{"formula": "trigonal VPt2SSe5", "sg": "P3m1", "xc": "BEEF-vdW", "remark": "doubtful: it relaxed to a cell whose proportions differ from the given one's by over 8%", "unit cell volume [Å³]": 202.5, "number of formula units Z": 1, "volume per atom [Å³]": 22.50}
{"formula": "cubic ScGe2TaS6", "sg": "Fm-3m", "xc": "PET-OMAD-S (machine-learned potential)", "unit cell volume [Å³]": 877.1, "number of atoms in the cell": 40}
{"formula": "orthorhombic ordered WS1.5Te0.5", "sg": "Pmn21", "xc": "PBE+D3(BJ)", "unit cell volume (12 atoms) [Å³]": 230.3}
{"formula": "tetragonal MgY2Cu", "sg": "P4mm", "xc": "LAK", "unit cell volume (4 atoms) [Å³]": 102.1, "volume per atom [Å³]": 25.52}
{"formula": "monoclinic CsAgTeS3", "sg": "P21/c", "xc": "r²SCAN+rVV10", "volume of the unit cell [Å³]": 695.8, "number of atoms in the cell": 24}
{"formula": "HfZrO4", "sg": "P-4m2", "xc": "LAK", "unit-cell volume (6 atoms) [Å³]": 68.76}
{"formula": "cubic BAs", "sg": "F-43m", "xc": "DFT-LDA", "cell volume [Å³]": 106.3, "number of formula units Z": 4}
{"formula": "monoclinic BaSr2CaTe4", "sg": "P2/m", "xc": "r²SCAN+rVV10", "cell volume [Å³]": 299.0, "number of formula units Z": 1, "volume per atom [Å³]": 37.38}
{"formula": "cubic Au3Si", "sg": "Pm-3m", "xc": "MACE-MPA-0 (machine-learned potential)", "volume of the conventional unit cell (4 atoms) [Å³]": 69.78, "volume per atom [Å³]": 17.45}
{"formula": "Heusler YPd2Sn", "xc": "DFT (PBEsol)", "volume of the conventional unit cell (16 atoms) [Å³]": 299.8, "volume per atom [Å³]": 18.74}
{"formula": "cubic GeTe", "sg": "Fm-3m", "xc": "PBE+SOC", "conventional cell volume (8 atoms) [Å³]": 218.3, "volume per atom [Å³]": 27.29}
{"formula": "tetragonal Cu2InBO4", "sg": "I-4", "xc": "DFT (PBEsol)", "unit-cell volume [Å³]": 169.2, "number of atoms in the cell": 16, "volume per atom [Å³]": 10.57}
{"formula": "tetragonal Zr2AuZn", "sg": "P4/mmm", "xc": "PET-OMat-S (machine-learned potential)", "unit cell volume (4 atoms) [Å³]": 76.72, "volume per atom [Å³]": 19.18}
{"formula": "MgCuPI", "sg": "P4/mmm", "xc": "r2SCAN meta-GGA", "cell volume V (Z = 1) [Å³]": 82.67}
{"formula": "monoclinic HgBr2", "sg": "C2/m", "xc": "r²SCAN+rVV10", "unit-cell volume [Å³]": 189.5, "number of atoms in the cell": 6}
{"formula": "CsCoCl3", "sg": "R-3m", "xc": "MACE-MPA-0 (machine-learned potential)", "remark": "not the ground state", "cell volume (hexagonal axes, 45 atoms) [Å³]": 1235}
{"formula": "tetragonal HgZnSi2As4", "sg": "I-42m", "xc": "r2SCAN meta-GGA", "volume of the conventional unit cell [Å³]": 363.8, "number of formula units Z": 2}
{"formula": "fluoborite (Mg3(BO3)F3)", "xc": "r2SCAN meta-GGA", "conventional cell volume (Z = 2) [Å³]": 207.4}
{"formula": "monoclinic Rb2Cu2Mn2TeS3", "sg": "C2", "xc": "DFT (PBEsol)", "remark": "not the ground state", "unit cell volume [Å³]": 452.5, "number of formula units Z": 2}
{"formula": "K3RbNa4S4", "sg": "P-43m", "xc": "PET-OMat-S (machine-learned potential)", "unit cell volume (12 atoms) [Å³]": 364.9}
{"formula": "cubic Sc3GaO", "sg": "Pm-3m", "xc": "MACE-MPA-0 (machine-learned potential)", "cell volume (Z = 1) [Å³]": 83.73}
{"formula": "orthorhombic Ba2AsVO6", "sg": "Amm2", "xc": "DFT (PBEsol)", "unit cell volume (20 atoms) [Å³]": 325.0, "volume per atom [Å³]": 16.25}
{"formula": "rhombohedral Hf2GaC", "sg": "R-3m", "xc": "r²SCAN+rVV10", "volume of the conventional unit cell (hexagonal axes) [Å³]": 191.7, "number of atoms in the cell": 12, "volume per atom [Å³]": 15.98}
{"formula": "monoclinic MnW3B8", "sg": "Pm", "xc": "DFT (PBEsol)", "unit-cell volume (12 atoms) [Å³]": 104.9, "volume per atom [Å³]": 8.739}